DFT results

HSE run on monoclinic Ti5Pt3Ni2Ge5 (C2) finished: smallest first-neighbour distance of nickel = 2.450 Å, maximum distance from Ni to its first-shell neighbors = 2.473 Å